Computed values

beta-gallium(III) oxide (C2/m, no. 12), (Al_Ga–N_O) defect complex / r2SCAN / metastable transition level above valence band (+2/+1): -0.49 eV